1. Ba₂MoO₅ [P2₁2₁2₁, no. 19]: a fit to the RPA's screening (on r2SCAN's bands) reciprocal screening length 1.39 Å⁻¹
2. CuInTiSe₃ [P2₁/m, no. 11]: r²SCAN imaginary part of the dielectric constant due to interband transitions at 3 eV 10, imaginary part of the dielectric constant due to interband transitions at 5 eV 9.0
3. Nb₉Ni₄Ge [I4/mcm, no. 140]: r²SCAN optical absorption per unit volume of a small spherical particle in water between 400 and 700 nm 11 μm²/μm³, optical absorption per unit volume of a small spherical particle in water between 700 and 1350 nm 3.1 μm²/μm³
4. Ti₂CuSb₃ [P4̄m2, no. 115]: r²SCAN imaginary part of the dielectric constant due to interband transitions at 3 eV 21, imaginary part of the dielectric constant due to interband transitions at 5 eV 9.6